Computed values

Compound & Space group & Method & Result \\
\hline
Ba1 Fr4 O12 U3 & Im-3 & r2SCAN meta-GGA & volume of the conventional unit cell 763.6 Å³; number of formula units Z 2 \\
C14H12O2 & P-1 & r²SCAN+rVV10 & unit cell volume 532.0 Å³; number of atoms in the cell 56; volume per atom 9.500 Å³ \\
Cd1 Te5 Zn4 & P3m1 & r²SCAN+rVV10 & volume of the unit cell 587.0 Å³; number of formula units Z 2 \\
Fe1 Mn2 Ni2 Pt1 & P3m1 & r2SCAN meta-GGA & unit cell volume 77.22 Å³; number of formula units Z 1 \\
As1 Pd8 Si2 & C2/m & r2SCAN meta-GGA & unit-cell volume (22 atoms) 324.1 Å³ \\
AgAlS2 & P-4m2 & HSE06 hybrid DFT & unit cell volume 85.18 Å³; number of atoms in the cell 4 \\
Lu2 O8 P1 Sb1 & P-42m & r2SCAN meta-GGA & unit-cell volume 136.0 Å³; number of formula units Z 1; volume per atom 11.34 Å³ \\
Ca1 O32 Pt7 S8 & P-1 & HSE06 hybrid DFT & unit cell volume 736.8 Å³; number of atoms in the cell 48; volume per atom 15.35 Å³ \\